{"formula": "Zn2Si2Sb3P", "sg": "C2", "case": "(210) surface", "xc": "r2SCAN meta-GGA", "remark": "may be polar", "E_surf [J m-2]": 0.69}
{"formula": "Zr₂CO(001)", "sg": "I4₁/amd", "xc": "r2SCAN meta-GGA", "E_surf [J m-2]": 1.76}
{"formula": "TaBP2O9", "sg": "I-4c2", "case": "(100) surface", "xc": "r2SCAN meta-GGA", "E_surf [J m-2]": 1.17}
{"formula": "Zr₂InAl(100)", "sg": "I4/mmm", "case": "slab thickness = 6.5 Å", "xc": "optB88-vdW", "remark": "doubtful: it includes the strain energy of another functional's geometry", "E_surf [J m-2]": 1.51}
{"formula": "Pd₂GeAs(101)", "sg": "Pmn2₁", "xc": "r2SCAN meta-GGA", "E_surf [J m-2]": 0.72}
{"formula": "W₂B(211)", "sg": "I4/mcm", "xc": "DFT (PBEsol)", "E_surf [J m-2]": 3.46}
{"formula": "Nb₃MoO₈(001)", "sg": "Cm", "xc": "r²SCAN+U+rVV10", "E_surf [J m-2]": 1.00}
{"formula": "Pb9O4Br10", "sg": "P4/n", "case": "(110) surface, ending in half a plane of PbBr over Br", "xc": "r²SCAN+rVV10", "E_surf [J m-2]": 0.33}
{"formula": "ZnZrN₂(110)", "sg": "Pna2₁", "xc": "r2SCAN meta-GGA", "E_surf [J m-2]": 1.52}
{"formula": "V₂SnC MAX phase(0001)", "sg": "P6₃/mmc", "xc": "r2SCAN meta-GGA", "E_surf [J m-2]": 1.49}
{"formula": "Ca₂YZn₃(110)", "sg": "P4/mmm", "case": "slab thickness = 5.0 Å", "xc": "PET-OMAD-S (machine-learned potential)", "E_surf [J m-2]": 0.75}
{"formula": "TiV₂Si₆(001)", "sg": "C222", "case": "slab thickness = 12.8 Å", "xc": "r2SCAN meta-GGA", "E_surf [J m-2]": 2.32}
{"formula": "KLiSiAs2", "sg": "Fddd", "case": "(103) surface", "xc": "r2SCAN meta-GGA", "E_surf [J m-2]": 0.34}
{"formula": "Sc2Ti2O7", "sg": "Fd-3m", "case": "(110) surface", "xc": "r2SCAN meta-GGA", "remark": "perhaps lowered by a distortion", "E_surf [J m-2]": 1.01}
{"formula": "antifluorite Li2Se", "sg": "Fm-3m", "case": "(110) surface, ending in Li2Se over Li2Se", "xc": "r2SCAN meta-GGA", "E_surf [J m-2]": 0.49}
{"formula": "WMoO4", "sg": "P-1", "case": "(01-1) surface", "xc": "r2SCAN meta-GGA", "E_surf [J m-2]": 1.54}